DFT results

Within r2SCAN, Ga$_{16}$Ni$_{7}$Ti$_{6}$N (Fm-3m) is found to have a net magnetic moment of 0.00 μB per formula unit. Within r2SCAN+U+rVV10, CuCa$_{2}$O$_{2}$Br$_{2}$ (P4/mnc) is found to have a net magnetic moment of 0.00 μB per formula unit.